Calculated properties

| compound | space group | case | functional | remark | result |
|---|---|---|---|---|---|
| willemite (O₄SiZn₂) | - | - | DFT (r2SCAN) | - | specific heat at 300 K 0.553 J/(g K) |
| trigonal Cl₆CrPbRb | P312 | - | r²SCAN+U+rVV10 | - | formation energy -1.56 eV/atom |
| P-6m2 WN(0001) on P63/m Si3N4(0001) | - | - | r²SCAN+rVV10 | - | shortest distance across 1.95 Å; interface dipole 0.506 eV |
| tetragonal ScVO₄(100)/chalcopyrite AgAlTe₂(101) stack | - | - | r²SCAN+rVV10 | - | work of separation 0.447 J/m²; shortest distance across 1.80 Å; interface dipole -0.252 eV |
| cubic ordered Sn₀.₁₂₅Si₀.₈₇₅C | F4̄3m | - | HSE12 | - | calculated band gap 2.50 eV |
| MgSc2SiN4 | I-42m | on the lattice of MgGa2SiN4 | DFT (r2SCAN) | without LO-TO splitting | highest zone-center phonon frequency 886 cm-1 |
| tetragonal AlRu₅Ti₄ | P4/mmm | +2.4% uniaxial strain along [100] | vdW-DF-cx | - | density of states within about 0.2 eV of the Fermi level 0.259 states/eV per atom |
| Rb4AuBr3 | Cmmm | neutral Rb interstitial, 32-atom cell | r²SCAN+rVV10 | - | calculated widest gap near the Fermi level 3.362 eV; calculated gap between filled and empty levels 0.055 eV |
| Tl2Ca(CO3)2 | R-3m | - | r²SCAN+rVV10 | - | electrons per atom (filled shells, Tl 6s) 1.8; band centre from the valence band top (filled shells, Tl 6s) -2.79 eV; electrons per atom (filled shells, Tl 6p) 0.6; band centre from the valence band top (filled shells, Tl 6p) -3.38 eV; electrons per atom (filled shells, C 2p) 1.4; band centre from the valence band top (filled shells, C 2p) -6.00 eV |
| rhombohedral InPd₈Y₃ | R3m | - | DFT (r2SCAN) | - | mean Bader basin volume (Y) 15.4 Å³; mean Bader basin volume (Pd) 19.3 Å³; mean Bader basin volume (In) 20.6 Å³ |
| double perovskite LaMgNaO₆Te | - | - | DFT (r2SCAN) | - | field gradient Vzz (Te) -2.65 ×10²¹ V/m²; field gradient's asymmetry (Te) 0.11 |
| melt-quenched amorphous tin magnesium silicon oxide (Mg/(Sn+Mg+Si) = 0.21, Si/(Sn+Mg+Si) = 0.2) | - | - | r²SCAN+rVV10 | a learned potential made the glass | density 5.223 g/cm³; Young's modulus 112.865 GPa; mean coordination of the cations 5.347; mean bond length 1.996 Å; formation energy -2.178 eV/atom |